Computed values

hybrid DFT (HSE06) predicts that KBeAsO4 [I-4] has a calculated band gap of 6.46 eV. DFT (r2SCAN) predicts that monoclinic Na3SnSiO4(BO3) [P21/m, monoclinic] has a calculated band gap of 3.81 eV. DFT-PBEsol gives rhombohedral YScIn2N4 [R3m, rhombohedral] (under biaxial strain of +3% in the (0001) plane) a calculated band gap of 0.99 eV. DFT-PBEsol predicts that monoclinic C8H18N2Se4 [C2/m, monoclinic] has a calculated band gap of 1.26 eV.